Compound; Space group; System; Functional; Remark; Computed bandgap [eV]
TlCoAsCl₆; P312; -; HSE06; -; 3.3
NaCl-type erbium phosphide; -; (110)-plane biaxial strain: +3.6%, cell clamped out of plane; PBEsol; not the ground state; 0.0